Computed values

formula, symmetry, case, method, result
Na₂RuO₃, C2/c, -, r2SCAN, energy above hull 0.0 meV/atom; cohesive energy 4.36 eV/atom; density 4.86 g/cm³
Ba3Pt3Zn, Cmcm, -, r2SCAN, states at the Fermi level 0.55 per eV per atom
Ti₄Bi₂P, I4/mcm, -, r2SCAN, "electrons per atom (filled shells, Ti 3d) 3.1; band centre from the Fermi level (filled shells, Ti 3d) -1.52 eV; electrons per atom (filled shells, Bi 6s) 1.7; band centre from the Fermi level (filled shells, Bi 6s) -11.31 eV; electrons per atom (filled shells, Bi 6p) 3.7; band centre from the Fermi level (filled shells, Bi 6p) -3.00 eV"
Rb2K3AgO2Te, Pmm2, +3% biaxial strain in the (100) plane, DD-RSH-CAM, calculated band gap 3.6 eV